{"compound": "barium fluorozirconate", "space_group": "Fm-3m", "method": "DFT-LDA", "unit cell volume (32 atoms) [Å³]": 744.3, "volume per atom [Å³]": 23.26}